Computed values

Task: estimate the r2SCAN meta-GGA result for La5AgS8 (space group #82).
Answer: ω_max 300 cm^-1 and highest LO phonon frequency at Γ 300 cm^-1

Q: What does r2SCAN meta-GGA give for Hg2GeS4 (space group #82)?
A: The energy above the ground-state hull is 12 meV atom⁻¹, the atomization energy per atom is 2.67 eV per atom, the density ρ is 5.95 g/cm^3 and the formation energy per atom including spin-orbit coupling is -0.306 eV per atom.